Simulation summary

formula	symmetry	method	net magnetization [μB/atom]
CaMgTe2	Pna21	r2SCAN	0.00